| compound | space group | functional | remark | energy of mixing from Ca3N2 and Mg3N2 in the R-3c structure [meV/atom] |
|---|---|---|---|---|
| calcium magnesium nitride (Ca3Mg3N4) | C2, No. 5 | MACE-MPA-0+D3(BJ) (machine-learned potential) | doubtful: the cell and its end members may not have kept one structure | 60.96 |